Simulation summary

Formula & Space group & Method & Result \\
\hline
K$_3$FrS$_2$ & Pmc2$_1$, no. 26 & r²SCAN+rVV10 shifted to the HSE06 gap & refractive index for 589 nm light polarised parallel to the a-axis 1.96; real part of the refractive index for E ∥ b at 589 nm 1.98; refractive index at 589 nm for light polarized along c 1.98 \\
C14H12ClNO2 & P-1 & r²SCAN+rVV10 shifted to the HSE06 gap & RI at 589 nm (32° from the c axis) 1.61; refractive index at 589 nm in a direction 9° from the a axis 1.95; index of refraction at 45° to the b-axis for a wavelength of 589 nm 2.15 \\